HSE06+D3 run on C15H30InN3O3S3 (No. 2) (remark: doubtful: the cell isn't fully relaxed) finished: unit cell volume (Z = 2) = 1097 Å³, volume per atom = 9.971 Å³
r²SCAN+rVV10 run on Co1 Mg1 P4 W2 (No. 58) finished: unit cell volume (16 atoms) = 239.4 Å³
r²SCAN run on Li2PtH4 (I4/mmm) finished: unit cell volume = 132.0 Å³, number of atoms in the cell = 14
r²SCAN run on Rh2Al2Si (P-3m1) finished: unit cell volume (Z = 1) = 73.87 Å³, volume per atom = 14.77 Å³
GGA-PBEsol run on Au1 Ga2 La1 (No. 166) finished: unit cell volume (hexagonal axes) = 257.3 Å³, number of atoms in the cell = 12, volume per atom = 21.44 Å³
PBEsol+D3(BJ) run on As1 Cd1 I1 Zn1 (No. 156) finished: unit cell volume (4 atoms) = 110.9 Å³
r²SCAN run on Ir1 Sb2 (No. 14) finished: unit cell volume (Z = 4) = 268.7 Å³, volume per atom = 22.39 Å³
GGA-PBE run on Ca2Cr2Rh3C4 (Fmmm) finished: unit cell volume = 553.1 Å³, number of formula units Z = 4
r²SCAN run on CePtSbH (P3m1) finished: unit cell volume (4 atoms) = 75.80 Å³
PET-OMat-S (machine-learned potential) run on Co5 Si1 (No. 123) finished: unit cell volume (Z = 1) = 64.93 Å³, volume per atom = 10.82 Å³
LDA run on Cu2NiGe (Pmmn) finished: unit cell volume = 90.64 Å³, number of formula units Z = 2
GGA-PBE run on Pd1 Pt2 (No. 194) finished: unit cell volume = 94.81 Å³, number of formula units Z = 2, volume per atom = 15.80 Å³
GGA-PBE run on Pt1 Te2 Y2 (No. 166) finished: unit cell volume (hexagonal axes) = 492.0 Å³, number of atoms in the cell = 15
PET-MAD-S 1.6 (machine-learned potential) run on TaRu (R-3m) finished: unit cell volume (hexagonal axes) = 96.57 Å³, number of formula units Z = 3, volume per atom = 16.09 Å³
MACE-MPA-0 (machine-learned potential) run on Hg2 Mg2 S5 Zn1 (No. 160) finished: unit cell volume (hexagonal axes) = 724.4 Å³, number of formula units Z = 3
MACE-MPA-0 (machine-learned potential) run on MnP-type FeAs (Pnma) finished: unit cell volume = 105.5 Å³, number of atoms in the cell = 8